DFT results

Q: What does DFT (r2SCAN) give for AgLi5 [C2/m]?
A: The total magnetic moment is 0.00 μB/formula unit.

Task: estimate the DFT (r2SCAN) result for CsRuP2O8 [P-3].
Answer: total magnetic moment 0.00 μB/formula unit